Simulation summary

wurtzite AlN in P63mc, Ca on Al's site next to Zr on Al's site | HSE06 (remark: at or just beyond a band edge in HSE06) | transition level above valence band (-1/-2): 5.62 eV | transition level below conduction band (-1/-2): -0.02 eV
ZnMg2S3 in Cc, point defect H_i | r2SCAN with HSE06 band edges | transition level above valence band (+1/-1): 2.32 eV | transition level below conduction band (+1/-1): 1.78 eV
Mo2Ag2O7 in P-1, point defect O_i | HSE06 (remark: further charges may be stable) | transition level above valence band (0/-2): 1.54 eV | transition level below conduction band (0/-2): 1.55 eV
CaB12H12 in C2/c, point defect v_H, 8f lattice site located at 0.23, 0.46, 0.4 | HSE06 (remark: further charges may be stable) | transition level above valence band (+1/0): 2.64 eV | transition level below conduction band (+1/0): 3.74 eV | transition level above valence band (0/-1): 4.93 eV | transition level below conduction band (0/-1): 1.45 eV
amorphous TeO2, holes trapped by the film itself, mean over sites | r2SCAN (remark: the same calculation in HSE06 failed its lab check; a learned potential made the glass) | transition level above valence band (+2/+1): 1.02 eV | transition level above valence band (+1/0): 0.32 eV | transition level above valence band (+2/0): 0.67 eV
SnAg2TeSe2 in Cmc21, point defect Al_Sn | r2SCAN+rVV10 with HSE06 band edges | transition level above valence band (0/-1): 0.07 eV | transition level below conduction band (0/-1): 0.68 eV
pyrite-type CdS2 in Pa-3, point defect N_S | HSE06 | transition level above valence band (+1/-1): 0.18 eV | transition level below conduction band (+1/-1): 2.02 eV
rutile GeO2, As_Ge-Sb_Ge associate | PBE0 | transition level above valence band (+2/0): 3.60 eV
α-Al2O3 in R-3c, Cl on O's site next to Zn on Al's site | r2SCAN (remark: at or just beyond a band edge in HSE06) | transition level above valence band (0/-2): 7.31 eV
cassiterite (SnO2), Ta_Sn-v_O associate | HSE06 | transition level above valence band (+3/+1): 2.26 eV | transition level below conduction band (+3/+1): 0.58 eV
Cd2Si2AsP3 in C2, point defect C_As | r2SCAN with HSE06 band edges | transition level above valence band (0/-1): 0.03 eV | transition level below conduction band (0/-1): 1.88 eV
TiSrO3 in Imma, point defect v_O, 8g site at (0.25, 0.51, 0.25) | HSE06 (remark: further charges may be stable; By its imaginary polar vibration the perfect crystal would distort at 0 K, and these numbers are for the undistorted form) | transition level above valence band (+2/+1): 3.38 eV | transition level below conduction band (+2/+1): 0.00 eV | transition level above valence band (+1/0): 3.38 eV | transition level below conduction band (+1/0): 0.00 eV
GaNaO2 in Pna21, point defect Mg_Na | r2SCAN with HSE06 band edges (remark: further charges may be stable) | transition level above valence band (+1/0): 4.53 eV | transition level below conduction band (+1/0): 0.13 eV
hexagonal MoSi2, point defect In_Si | r2SCAN with HSE06 band edges | transition level above valence band (0/-1): 0.00 eV | transition level below conduction band (0/-1): 0.54 eV
olivine-type Mg2GeS4, point defect v_Ge | HSE06 (remark: further charges may be stable) | transition level above valence band (+2/+1): 1.49 eV | transition level below conduction band (+2/+1): 2.01 eV | transition level above valence band (+1/0): 1.54 eV | transition level below conduction band (+1/0): 1.96 eV | transition level above valence band (0/-2): 2.63 eV | transition level below conduction band (0/-2): 0.86 eV
LaCN2Cl in P21/m, point defect Pr_La | r2SCAN with HSE06 band edges (remark: further charges may be stable; 4f levels left out) | transition level above valence band (0/-2): 4.34 eV | transition level below conduction band (0/-2): 0.32 eV